strained cells' stresses (r2SCAN) predicts that the yttrium gallium sulfide Y<sub>3</sub>GaS<sub>6</sub> (R3) has a longitudinal modulus, as AMSET was given it of 108 GPa.
strained cells' stresses (r2SCAN) gives TiFeRhAl (F-43m) (temperature: 300, bands: hse06, carriers: electrons, doping: 19) a longitudinal modulus, as AMSET was given it of 392 GPa.